Calculated properties

When LaAg₃S₃ [R3̄, rhombohedral] is calculated with Boltzmann equation in the hybrid HSE06, the mean width of the phonons, as a share of their frequency, in HSE06 at 300 K is 11.5 %.